First-principles data

The (001) face of Au9Ca3Sn2 [C2/m] (thickness t = 13.4 Å) was studied in HSE (remark: doubtful), where its average DOS within approximately ±0.2 eV of the Fermi level equals 0.333 states/eV per atom.
YTiTaO6 [P-31c] was studied in r²SCAN, where its heat of formation equals -3.45 eV per atom.
HMgPRa [P3m1] was studied in r²SCAN, where its calculated smallest same-k valence-to-conduction gap with SOC equals 2.60 eV.
Within r2SCAN+U, Rb2CoF4 [I4/mmm] is found to have a calculated lowest direct bandgap of 3.90 eV.
Within GGA-PBEsol, Be2Mo [Fd-3m] is found to have an electron-phonon resistivity at 300 K along the direction of highest conductivity of 18.03 micro-ohm cm, an electrical resistivity anisotropy ratio (max/min) of 1.00, a Ziman resistivity ρe-ph at T = 77 K of 1.28 micro-ohm cm, a phonon-limited (1/ρ)(dρ/dT) at T = 300 K of 0.449 % per K, a Drude transport lifetime τtr at T = 300 K of 25.7 fs and a DFT-PBEsol intraband plasma frequency of 3.25 eV.
Within r²SCAN, MnCo3Ge2 [P-3m1] is found to have a largest local moment of 3.33 μ_B, a saturation magnetic polarisation Js of 1.02 T, a magnitude of the spin polarisation of the Fermi-level density of states of 58 % and an energy of the lowest non-ferromagnetic order relative to the ferromagnetic state of 17 meV per magnetic atom.
CNNbZr [R3m] (in the unit cell of VZrCN) was studied in r²SCAN, where its wavenumber of the lowest-lying optical phonon at the Brillouin zone centre (negative if imaginary) equals 193.2 cm⁻¹.
AsCeORu [P4/nmm] was studied in r²SCAN, where its real dielectric function ε1(633 nm) equals 3.6 and its imaginary part of the dielectric function at 633 nm equals 15.
Within GGA-PBEsol, SnB2TiS6 [R-3] (remark: doubtful: the gap is so narrow that the bands may be inverted) is found to have a me* of 0.34 m₀.
Mn2MoP12 [C2/c] was studied in r²SCAN, where its hole eff. mass (b direction) equals 1.8 m₀, its mh* (22° from a) equals 7.8 m₀ and its hole mass 22° off the ab-plane normal equals 11 m₀.
Within MN15-L, CaP2Pd4Si2Y [P4mm] (superlattice with 1/1 periodicity) is found to have a calculated E_gap of 0.00 eV.
Within r²SCAN, GaScZn [P-62m] is found to have a heat of formation of -0.49 eV per atom.
Within r2SCAN shifted to the HSE06 gap, InS3YZn [Cmcm] is found to have a calculated blueshift of the absorption onset from the bandgap of 0.32 eV, an optical absorption edge at 10 μm⁻¹ (direct transitions only) of 3.66 eV, a coefficient of direct absorption for 589 nm light of 0.00 per μm and an ideal solar cell efficiency η (thickness L = 0.5 μm, direct absorption) of 5.2 %.
Within r²SCAN, Ag2In2TeSe3 [C2] is found to have an explicit (electron-phonon) part of the temperature derivative of the energy gap at 300 K of 0.06 meV/K, a band gap ZPR at fixed lattice parameters of -24 meV and a vibrational correction to the static bandgap at 300 K without lattice expansion of 4 meV.
FeO6Sc2V [P21/c] was studied in GGA-PBEsol (remark: doubtful), where its average DOS within approximately ±0.4 eV of the Fermi level equals 0.425 states/eV per atom, its near-EF spin polarization equals -94.86 %, its largest atomic spin magnetic moment equals 3.409 μ_B and its enthalpy of mixing ΔH_mix from the Pnma end members ScVO3 and ScFeO3 equals -17.96 meV per atom.
NiRhBO5 [Cc] was studied in r²SCAN, where its energy above hull (E_hull) equals 169 meV per atom, its cohesive energy Ec equals 5.13 eV per atom and its theoretical density equals 5.49 g/cm3.